DFT results

crystal, symmetry, functional, result
cubic antiperovskite Cu3NPd, -, r²SCAN, volume of the conventional unit cell 56.75 Å³; number of atoms in the cell 5
AgIn, P-6m2, GGA-PBEsol, unit-cell volume (2 atoms) 39.85 Å³
Sb2W3Zr3, "R32, No. 155", GGA-PBEsol, unit cell volume (hexagonal axes) 444.6 Å³; number of formula units Z 3
Al2BiNdO6, "R3, No. 146", HSE, volume of the unit cell (hexagonal axes) 321.3 Å³; number of formula units Z 3
Fe6Ge5Li, "R-3m, No. 166", r²SCAN, "volume of the conventional unit cell (hexagonal axes, 72 atoms) 964.8 Å³"
Zn5CdSnO8, Immm, HSE, volume of the conventional unit cell 339.2 Å³; number of formula units Z 2
MnNb3Ta2, "R-3m, No. 166", r²SCAN, "cell volume (hexagonal axes, Z = 3) 309.9 Å³"
Au3Tm, "C2/m, No. 12", GGA-PBE, unit cell volume (Z = 10) 787.6 Å³
Ga2NAs, P3m1, GGA-PBEsol, volume of the conventional unit cell 66.53 Å³; number of atoms in the cell 4
GeO4Zr, "I4_1/a, No. 88", r²SCAN, cell volume V (Z = 4) 251.5 Å³
AlCaGe, "P-6m2, No. 187", r²SCAN, volume of the conventional unit cell (15 atoms) 339.9 Å³
Mg2Ni3Sc3, "P6_3/mcm, No. 193", r²SCAN, conventional cell volume 275.5 Å³; number of atoms in the cell 16; volume per atom 17.22 Å³
L12 AgPt3, -, rVV10, unit cell volume (4 atoms) 65.70 Å³
AgAlTiZn, "F-43m, No. 216", HSE, conventional cell volume (Z = 4) 253.9 Å³
CsF6KLuNa, "I-4, No. 82", HISS+SOC, cell volume V (20 atoms) 348.5 Å³
half-Heusler NiSbV, -, r²SCAN, unit-cell volume (Z = 4) 202.0 Å³
YCuNiP2, I-4m2, HSE, unit cell volume (Z = 2) 144.6 Å³; volume per atom 14.46 Å³
pyrite-type Se2Zn, "Pa-3, No. 205", LDA, conventional cell volume 234.6 Å³; number of formula units Z 4
Al2NbTi, "R-3m, No. 166", PET-OMat-S (machine-learned potential), volume of the conventional unit cell (hexagonal axes) 206.3 Å³; number of formula units Z 3
Na2NpSbTe4, "P2/m, No. 10", r²SCAN+rVV10, unit cell volume (8 atoms) 255.7 Å³
FePb2Se2Te, "P3m1, No. 156", MACE-MPA-0 (machine-learned potential), unit cell volume (Z = 1) 159.9 Å³
ordered In0.5Ga0.5N, "P3m1, No. 156", GFN1-xTB (tight binding), volume of the unit cell (4 atoms) 59.91 Å³; volume per atom 14.98 Å³
PbGe4Se5, R3m, r²SCAN+rVV10, conventional cell volume (hexagonal axes) 719.4 Å³; number of formula units Z 3; volume per atom 23.98 Å³
Al2SSe2, "P1, No. 1", PET-MAD-S 1.6 (machine-learned potential), conventional cell volume (10 atoms) 242.0 Å³; volume per atom 24.20 Å³